Computed values

r2SCAN+rVV10 with HSE06 band edges gives a hexagonal ZrB2(10-11)/skutterudite CoSb3(110) stack (remark: this method failed a lab check: a barrier's change between two metals on one substrate) an electron barrier of 0.54 eV and a hole barrier of 0.25 eV. r2SCAN+rVV10 gives P63/mmc PtSb(10-10) on Im-3m W(110), fit 2 a work of separation of 2.97 J/m², a shortest distance across of 2.60 Å and a contact potential of -0.384 eV. r2SCAN+U+rVV10 predicts that monoclinic Cu2MnCl5 (space group Cm, no. 8) has a nearest neighbours (Cu–Cl) of 2.31 Å and a nearest neighbours (Mn–Cl) of 2.38 Å. r2SCAN gives rhombohedral Zr3N2 (space group R-3c, no. 167) a permittivity at 633 nm (ε1) of 0.85 and a permittivity at 633 nm (ε2) of 13. PBEsol gives cubic CdCoNiPb (space group F-43m, no. 216) an elastic Debye temperature of 232.3 K. r2SCAN predicts that tetragonal HfMn2Si2 (space group I4/mmm, no. 139) has a resistivity times mean free path along worst axis of 16.8 ×10⁻¹⁶ Ω m² and a spin polarisation of current of 46 %. rev-vdW-DF2 predicts that trigonal HfSn2PtS8 (space group P3m1, no. 156) (+2.4% equibiaxial strain in (0001)) has a theoretical band gap of 0.54 eV. r2SCAN gives monoclinic Na4AcO4 (space group C2/m, no. 12) a volume of 16.9 Å³ per atom. r2SCAN gives rhombohedral LaZn9In2 (space group R-3m, no. 166) a nearest neighbours (Zn–Zn) of 2.58 Å, a nearest neighbours (Zn–In) of 3.03 Å and a nearest neighbours (La–Zn) of 3.14 Å. r2SCAN+rVV10 predicts that triclinic MnN2S2 (space group P-1, no. 2) has an elastic constant (C45) of 1.0 GPa, an elastic constant (C46) of -1.0 GPa and an elastic constant (C56) of 1.0 GPa. r2SCAN+rVV10 predicts that the hexagonal WC(10-11)/TiSi2(111) (Fddd) interface has a work of separation of 3.78 J/m², a shortest distance across of 1.94 Å and a contact potential of -0.38 eV. r2SCAN gives Ti6NiP2 (space group P-62m) an absorption of a small sphere in water (400 to 700 nm) of 14 μm²/μm³ and an absorption of a small sphere in water (700 to 1350 nm) of 4.1 μm²/μm³. r2SCAN gives LaPdZnGe2 (space group I-4m2) an interband ε2 (0.5 eV) of 3.3, an interband ε2 (0.75 eV) of 17, an interband ε2 (1 eV) of 44, an interband ε2 (1.25 eV) of 35, an interband ε2 (1.5 eV) of 23 and an interband ε2 (2 eV) of 16. r2SCAN predicts that orthorhombic barium cuprate (space group Cmcm, no. 63) has a Neel temperature of 33 K, a mean field temperature of 88 K, a Curie Weiss temperature of 46 K, a magnon bandwidth of 80 meV and a fastest magnon speed of 9.7 km/s. r2SCAN+U predicts that hexagonal Ba3Mn2ScO9 (space group P63/mmc, no. 194) (at a temperature of 300 K) has a frequency below which heat is carried (50%) of 55 cm-1 and a frequency below which heat is carried (90%) of 184 cm-1. r2SCAN+rVV10 gives Rb2GaNpCl6 (space group P-1) a nearest neighbours (Np–Cl) of 2.72 Å, a nearest neighbours (Ga–Cl) of 2.91 Å and a nearest neighbours (Rb–Cl) of 3.29 Å. r2SCAN predicts that WCo2Pt (space group I-4m2) has an elastic constant (C11) of 318 GPa, an elastic constant (C12) of 221 GPa, an elastic constant (C13) of 194 GPa, an elastic constant (C33) of 446 GPa, an elastic constant (C44) of 163 GPa and an elastic constant (C66) of 181 GPa. r2SCAN+rVV10 predicts that I-42d SiO2(100) on Pm-3m BaSnO3(110) has a shortest distance across of 1.63 Å. r2SCAN predicts that orthorhombic TaPt2Pd (space group Pmmn, no. 59) has a lattice constant a of 4.577 Å, a lattice constant b of 5.560 Å, a lattice constant c of 4.869 Å, a density of 18.16 g/cm³ and a mean distance to the nearest neighbour of 2.768 Å. r2SCAN+rVV10 gives monoclinic Cs3In2P3 (space group P21/m, no. 11) a band centre from the valence band top (filled shells, P 3p) of -1.43 eV. r2SCAN gives monoclinic LaPdSi (space group P21/c, no. 14) an electrons per atom (filled shells, Si 3p) of 2.9 and a band centre from the Fermi level (filled shells, Si 3p) of -2.58 eV. r2SCAN gives tetragonal RuIrGa2 (space group P4/mmm, no. 123) a mean Bader basin volume (Ru) of 15.9 Å³, a mean Bader basin volume (Ir) of 18.2 Å³ and a mean Bader basin volume (Ga) of 10.2 Å³. r2SCAN+U gives monoclinic CoPdO4 (space group P21/c, no. 14) a field gradient Vzz (Co) of -5.23 ×10²¹ V/m², a field gradient's asymmetry (Co) of 0.08, a quadrupole coupling size (Co) of 53.1 MHz and a highest NQR line (Co) of 11.4 MHz. r2SCAN+U gives PbMnNpO5 (space group P-1) a net magnetic moment of 0.75 μB per atom. r2SCAN with HSE06 band edges gives an aluminum atom occupying a titanium lattice site in tetragonal Sr2TiO3F2 (space group P4/nmm, no. 129) (remark: further charges may be stable) an emission width at 300 K (electron capture at charge 0) of 0.70 eV. r2SCAN gives tetragonal RbBa2AcF8 (space group I-4m2, no. 119) a r2SCAN gap without the coupling of 7.24 eV. N12-SX predicts that hexagonal CaAgAs (space group P63mc, no. 186) has a theoretical smallest direct gap of 0.420 eV. r2SCAN predicts that orthorhombic AcRh (space group Pnma, no. 62) has a volume of 26.0 Å³ per atom. r2SCAN predicts that monoclinic BaNbF7 (space group P21/m, no. 11) has a quadrupole coupling size (Nb) of 26.4 MHz and a highest NQR line (Nb) of 4.38 MHz. r2SCAN+rVV10 gives hexagonal La5Bi3 (space group P63/mcm, no. 193) a states at the Fermi level per eV per atom of its element (La 5d) of 0.97, a states at the Fermi level per eV per atom of its element (La 4f) of 0.082, a states at the Fermi level per eV per atom of its element (Bi 6s) of 0.005 and a states at the Fermi level per eV per atom of its element (Bi 6p) of 0.069. r2SCAN+rVV10 with HSE06 band edges predicts that Nb on Mo's site in 2H-MoSe2 (space group P63/mmc) (in the growth that favours it most) has a formation energy with Fermi level at valence band top (charge 0) of 0.34 eV and a formation energy with Fermi level at valence band top (charge -1) of 0.43 eV. r2SCAN+rVV10 predicts that hexagonal Ba2NiAuAs2 (space group P-6m2, no. 187) has a bulk modulus of 65 GPa.